Ag(001) on ZnTiO3(0001) (ilmenite structure) by r2SCAN+rVV10 (remark: this method failed a lab check: a work of adhesion's change between two substrates) -> ideal work of separation (W_sep) 1.00 J/m2, interfacial work of adhesion (bounded above by 2γ of the metal) 1.00 J/m2, angle of contact 103 °
Im-3m Ta(111) on P63/mmc Sc2O2S(0001) by r2SCAN+rVV10 (remark: this method failed a lab check: work of separation) -> separation work 1.83 J/m2
Ni(111) on Sr-ended SrSnO3(010) (orthorhombic perovskite structure) by r2SCAN+rVV10 (remark: this method failed a lab check: a work of adhesion's change between two substrates) -> ideal work of separation (W_sep) 1.24 J/m2, interfacial work of adhesion (bounded above by 2γ of the metal) 1.24 J/m2, angle of contact 120 °
P-4m2 CdZnTe2(112) [zincblende (110)] on Fm-3m HfO2(110) by r2SCAN+rVV10 -> separation work 0.790 J/m2, smallest cross-interface atomic separation 1.87 Å, dipole-induced potential shift at the interface 1.53 eV
I4/mcm CoSn2(110) on Cmcm HfGe2(010) by r2SCAN+rVV10 -> separation work 2.16 J/m2, smallest cross-interface atomic separation 2.49 Å, contact potential 0.64 eV
ZnF2(100) covered by GaBO3(10-11) by r2SCAN+rVV10 -> separation work 0.80 J/m2, smallest cross-interface atomic separation 1.82 Å, dipole-induced potential shift at the interface -0.86 eV
tetragonal HfO2(100) covered by Au(111), coincidence cell 4 by r2SCAN+rVV10 (remark: this method failed a lab check: work of separation) -> separation work 0.987 J/m2
P-3m1 PdTe2(0001) on P63/mmc Ru(0001), fit 2 by r2SCAN+rVV10 -> separation work 2.51 J/m2, smallest cross-interface atomic separation 2.56 Å, contact potential -0.282 eV
cubic CdSe(110) covered by Mo(110) by r2SCAN+rVV10 (remark: this method failed a lab check: work of separation) -> separation work 1.94 J/m2
MgGeAs2(001) covered by CaSe(100) by r2SCAN+rVV10 -> separation work 0.559 J/m2, smallest cross-interface atomic separation 2.84 Å, dipole-induced potential shift at the interface -1.31 eV
Sb2Te(0001) covered by Ta2C(0001) by r2SCAN+rVV10 -> separation work 2.24 J/m2, smallest cross-interface atomic separation 2.73 Å, contact potential 0.65 eV
trigonal La2O3(01-11) covered by MnIr(110) by r2SCAN+rVV10 (remark: this method failed a lab check: work of separation) -> separation work 1.50 J/m2
AlAs(110) covered by KLaS2(10-14) by r2SCAN+rVV10 -> separation work 0.57 J/m2, smallest cross-interface atomic separation 2.30 Å, dipole-induced potential shift at the interface -1.48 eV
F-43m GaN(110) on P-43m Cu3VS4(110) by r2SCAN+rVV10 -> separation work 1.13 J/m2, smallest cross-interface atomic separation 1.93 Å, dipole-induced potential shift at the interface 0.28 eV
4H SiC(10-10) covered by Mo3Al2C(100) by r2SCAN+rVV10 (remark: this method failed a lab check: work of separation) -> separation work 3.55 J/m2
TiAl(101) bonded to TiAl-terminated Ti3AlN(111) by r2SCAN+rVV10 -> ideal work of separation (W_sep) 4.19 J/m2, interfacial work of adhesion (bounded above by 2γ of the metal) 4.09 J/m2, angle of contact 0 °, interlayer distance at the interface 2.26 Å
BaSnF6(10-10) covered by Cu2ZnGeS4(001) by r2SCAN+rVV10 -> separation work 0.29 J/m2, smallest cross-interface atomic separation 2.30 Å, dipole-induced potential shift at the interface 0.30 eV
CaSO4(100) covered by SnO2(110) by r2SCAN+rVV10 -> separation work 0.462 J/m2, smallest cross-interface atomic separation 2.31 Å, dipole-induced potential shift at the interface 0.671 eV
Im-3m Fe(100) on Fm-3m NaI(100) by r2SCAN+rVV10 (remark: this method failed a lab check: work of separation) -> separation work 0.453 J/m2
CuInO2(01-12) covered by YPO4(110), coincidence cell 2 by r2SCAN+rVV10 -> separation work 0.802 J/m2, smallest cross-interface atomic separation 2.22 Å, dipole-induced potential shift at the interface -0.00939 eV
HoN(100) covered by CuTe(001) by r2SCAN+rVV10 (remark: this method failed a lab check: work of separation) -> separation work 0.55 J/m2
Ba2OTe(001) covered by RbHoSe2(0001) by r2SCAN+rVV10 -> separation work 0.18 J/m2, smallest cross-interface atomic separation 3.66 Å, dipole-induced potential shift at the interface -0.59 eV
Ru(0001) covered by V6Si5(110) by r2SCAN+rVV10 -> separation work 5.18 J/m2, smallest cross-interface atomic separation 2.24 Å, contact potential -0.279 eV
Pr(0001) covered by Os(0001) by r2SCAN+rVV10 -> separation work 3.72 J/m2, smallest cross-interface atomic separation 2.78 Å, contact potential 2.08 eV
Co2FeAl(110) covered by PdTe(10-10) by r2SCAN+rVV10 -> separation work 2.31 J/m2, smallest cross-interface atomic separation 2.42 Å, contact potential 0.13 eV
SiC(111)B [F-43m] covered by CaSnF6(01-12) by r2SCAN+rVV10 -> separation work 1.58 J/m2, smallest cross-interface atomic separation 1.78 Å, dipole-induced potential shift at the interface 0.333 eV
In(101) on TaN-ended TaN(10−11) (tungsten carbide structure) by r2SCAN+rVV10 -> ideal work of separation (W_sep) 1.89 J/m2, interfacial work of adhesion (bounded above by 2γ of the metal) 1.03 J/m2, angle of contact 0 °, interlayer distance at the interface 2.31 Å
Pm-3m VIr3(100) on I4/mcm W2B(001) by r2SCAN+rVV10 -> separation work 6.99 J/m2, smallest cross-interface atomic separation 2.61 Å, contact potential 0.06 eV
Mo3Te4(11-20) covered by ZrAl3(001) by r2SCAN+rVV10 -> separation work 1.45 J/m2, smallest cross-interface atomic separation 2.54 Å, contact potential -0.911 eV
Sr3GaN3(0001) covered by tetragonal ZrO2(101) by r2SCAN+rVV10 -> separation work 1.98 J/m2, smallest cross-interface atomic separation 2.09 Å, dipole-induced potential shift at the interface 2.13 eV
Pd(111) bonded to PbF2(111) by r2SCAN+rVV10 (remark: this method failed a lab check: a work of adhesion's change between two substrates) -> ideal work of separation (W_sep) 0.84 J/m2, interfacial work of adhesion (bounded above by 2γ of the metal) 0.84 J/m2, angle of contact 124 °
4H SiC(10-10) covered by TiS2(0001) by r2SCAN+rVV10 -> separation work 1.28 J/m2, smallest cross-interface atomic separation 1.83 Å, dipole-induced potential shift at the interface 1.51 eV